Computed values

| Compound | Space group | System | Functional | Remark | Result |
|---|---|---|---|---|---|
| cubic PrRh3C | Pm-3m | - | r2SCAN+SOC | The undoped crystal's own electrons and holes change the coefficient by 10 μV/K or more up to 10²¹ per cm³ at 300 K, up to 10²¹ at 600 K and up to 10²¹ at 900 K, and the second set's often at heavier doping and lower temperature too. Those values, of which some even have their sign reversed, hang on the overlap, and on giving electrons and holes the same relaxation time. r2SCAN can close a real gap. In the DFT code and without spin-orbit coupling, HSE06 gives these bands no gap | intrinsic electron or hole concentration at room temperature 1.4e+21 per cm³; intrinsic electron or hole concentration at 600 K 1.4e+21 per cm³; intrinsic electron or hole concentration at 900 K 1.5e+21 per cm³ |
| tetragonal Nb6Ga2C | P4/mmm | - | r²SCAN | - | minimum optical phonon frequency ω_min at the Γ point (imaginary modes negative) 130.6 1/cm |
| LaCu2BiO2S2 | P4mm | - | r²SCAN | - | minimum optical phonon frequency ω_min at the Γ point (imaginary modes negative) 48.01 1/cm |
| orthorhombic Ba3Mg2In | Cmmm | - | r²SCAN | - | magnitude of the In quadrupole coupling constant 82.1 MHz; highest-frequency In NQR line 13.5 MHz |
| monoclinic CsTlZnCl4 | P21/m | - | r2SCAN shifted to the HSE06 gap+SOC | - | static refractive index n(0) 1.82; high-frequency dielectric constant ε_∞ 3.32; refractive index at 589 nm 1.86; birefringence in the long-wavelength limit 0.039; birefringence at 589 nm 0.045; Abbe no. 29 |
| tetragonal ordered Mg0.25Hg0.25Zn0.5S | I-42m | Li substitutional on Zn (LiZn), in the growth that favours it most | r2SCAN with HSE06 band edges | - | energy of defect formation with the Fermi level at the gap centre 0.15 eV |
| rhombohedral In6TeO12 | R-3 | - | r²SCAN | - | vibrational Helmholtz energy A_vib at 50 K 64 meV per atom; vibrational Helmholtz energy A_vib at 100 K 62 meV per atom; vibrational Helmholtz energy A_vib at 200 K 53 meV per atom; vibrational Helmholtz energy A_vib at 298 K 35 meV per atom; vibrational Helmholtz energy A_vib at 600 K -54 meV per atom; vibrational Helmholtz energy A_vib at 1000 K -229 meV per atom |
| monoclinic Cr(SO4)2Br | C2/m | - | r2SCAN+U+rVV10 | - | E_form -1.33 eV per atom |
| AgV2(PO4)(P2O7) | C2/c | - | r2SCAN+U shifted to the HSE06 gap | - | static refractive index n(0) 1.80; high-frequency dielectric constant ε_∞ 3.25; refractive index at 589 nm 1.84; birefringence in the long-wavelength limit 0.089; birefringence at 589 nm 0.114; Abbe no. 21 |
| monoclinic YBiO4 | P2/c | Cr substitutional on Bi (CrBi), in equilibrium with the phases into which the crystal would decompose | r2SCAN with HSE06 band edges | further charges may be stable | energy of defect formation with the Fermi level at the gap centre 0.50 eV |
| KLi2P | R-3m | - | QSGW | - | calculated direct gap E_g,dir 2.186 eV |
| monoclinic LaPO4 | P21/c | - | r²SCAN | - | centre of the most intense infrared absorption band 1018 1/cm; I_IR of the strongest band 898 km/mol; total infrared intensity 4770 km/mol; frequency of the highest polar LO mode 1162 1/cm |